{"formula": "4H-SiC", "case": "-3.6% biaxial strain in the (0001) plane, other dimensions held", "experimental value": "unstrained SiC (4H, P63mc): hole mass 1 m_e (density-of-states)", "xc": "GFN1-xTB (tight binding)", "harmonic average of the effective mass of holes over crystal directions [m₀]": 1.064, "elastic strain energy [meV per atom]": 51.56, "average of the two in-plane principal stresses (tension taken as positive) [GPa]": -21.86}